Computed values

In₃Ni₅ (Cmmm) by DFT-r2SCAN (remark: metallic, and in good metals electrons carry most of the heat) -> bulk over shear modulus 3.37, longitudinal sound speed 4.69 km/s, transverse sound speed 2.16 km/s, mean sound speed 2.44 km/s, Debye temperature 301 K, minimum lattice thermal conductivity 0.87 W/(m K)
BaIr₂O₆ (P3̄1m) by DFT-r2SCAN -> bulk over shear modulus 2.89, longitudinal sound speed 4.32 km/s, transverse sound speed 2.10 km/s, mean sound speed 2.36 km/s, Debye temperature 284 K, minimum lattice thermal conductivity 0.78 W/(m K)
Al₁₀Ba₃O₂₀Pt (C2/m) by DFT-r2SCAN -> bulk over shear modulus 1.90, longitudinal sound speed 6.94 km/s, transverse sound speed 3.86 km/s, mean sound speed 4.29 km/s, Debye temperature 551 K, minimum lattice thermal conductivity 1.5 W/(m K)
As₄Ga₂Sr₃ (C2/c) by r2SCAN+rVV10 -> bulk over shear modulus 1.71, longitudinal sound speed 4.27 km/s, transverse sound speed 2.45 km/s, mean sound speed 2.72 km/s, Debye temperature 271 K, minimum lattice thermal conductivity 0.57 W/(m K)
TaMoS4 (Pm) by r2SCAN+rVV10 -> bulk over shear modulus 1.47, longitudinal sound speed 4.22 km/s, transverse sound speed 2.52 km/s, mean sound speed 2.79 km/s, Debye temperature 312 K, minimum lattice thermal conductivity 0.73 W/(m K)
Co₅Ir₃ (Cmmm) by DFT-r2SCAN (remark: metallic, and in good metals electrons carry most of the heat) -> bulk over shear modulus 2.16, longitudinal sound speed 5.18 km/s, transverse sound speed 2.77 km/s, mean sound speed 3.10 km/s, Debye temperature 397 K, minimum lattice thermal conductivity 1.1 W/(m K)
Ni₃SiV₂ (R3̄m) by DFT-r2SCAN (remark: metallic, and in good metals electrons carry most of the heat) -> bulk over shear modulus 1.55, longitudinal sound speed 7.16 km/s, transverse sound speed 4.22 km/s, mean sound speed 4.67 km/s, Debye temperature 612 K, minimum lattice thermal conductivity 1.7 W/(m K)
PtSi₃Y₂ (P6/mmm) by DFT-r2SCAN (remark: metallic, and in good metals electrons carry most of the heat) -> bulk over shear modulus 1.58, longitudinal sound speed 5.77 km/s, transverse sound speed 3.38 km/s, mean sound speed 3.75 km/s, Debye temperature 414 K, minimum lattice thermal conductivity 0.96 W/(m K)
Ag2SeS3 (Cc) by DFT-r2SCAN -> bulk over shear modulus 2.78, longitudinal sound speed 3.10 km/s, transverse sound speed 1.53 km/s, mean sound speed 1.71 km/s, Debye temperature 181 K, minimum lattice thermal conductivity 0.43 W/(m K)
MgNi₂ (Fd3̄m) by DFT-r2SCAN (remark: metallic, and in good metals electrons carry most of the heat) -> bulk over shear modulus 1.94, longitudinal sound speed 6.17 km/s, transverse sound speed 3.41 km/s, mean sound speed 3.80 km/s, Debye temperature 484 K, minimum lattice thermal conductivity 1.3 W/(m K)
Mn₂RhSe₄ (C2/m) by DFT-r2SCAN (remark: metallic, and in good metals electrons carry most of the heat) -> bulk over shear modulus 3.03, longitudinal sound speed 4.09 km/s, transverse sound speed 1.96 km/s, mean sound speed 2.20 km/s, Debye temperature 244 K, minimum lattice thermal conductivity 0.62 W/(m K)
Ag₂KRb₃Sb₂ (Pm) by r2SCAN+rVV10 -> bulk over shear modulus 2.29, longitudinal sound speed 2.66 km/s, transverse sound speed 1.40 km/s, mean sound speed 1.56 km/s, Debye temperature 141 K, minimum lattice thermal conductivity 0.28 W/(m K)